We ran r2SCAN+U, quasi-harmonic to first order, at constant pressure, with the electrons' part, if any on La2NiTiO6 (P21/c) and found that its C_P (r²SCAN+U, T = 300 K) is 204 J/(mol K). When RbMnBr3 (rubidium manganese tribromide) (P63cm, No. 185) is calculated with r2SCAN+U+rVV10, quasi-harmonic to first order, at constant pressure, with the electrons' part, if any, the C_P (r²SCAN+U, T = 300 K) is 127.5 J/(mol K).